Simulation summary

Q: What does r2SCAN meta-GGA give for BGaO5Si (C2/c)?
A: The theoretical direct band gap is 5.47 eV.

Q: What does HSE06 hybrid DFT give for VN3S2Cl2 (P-1)?
A: The theoretical direct band gap is 1.81 eV and the theoretical band gap including spin-orbit coupling is 1.73 eV.

Q: What does r2SCAN+rVV10 give for BiInNSr2 (P4/mmm)?
A: The daylight transmission at 10 nm thickness is 26 %, the spectral width of the indefinite-permittivity range is 0.53 eV and the average interband dielectric loss factor ε″ over the 800–2500 nm band is 7.4.

Q: What does r2SCAN meta-GGA give for As7Be8MnNa7O32Si (I-4)?
A: The atomic volume is 12 Å^3/atom.

Q: What does r2SCAN meta-GGA give for Ag15Al4Sn (P4/mmm)?
A: The Re(ε) at 633 nm is -18 and the ε_2 at 633 nm is 10.

Q: What does SevenNet-l3i5 (machine-learned potential) give for ordered Mg0.4Cd0.6Te (R-3m)?
A: The atomic volume is 28 Å^3/atom.

Q: What does r2SCAN meta-GGA give for Al5AsGaInSb6 (P1)?
A: The shear modulus is 33 GPa and the Young's modulus of elasticity is 82 GPa.

Task: estimate the rVV10 result for PdS6Ta2 (C2/m).
Answer: bulk elastic modulus 48 GPa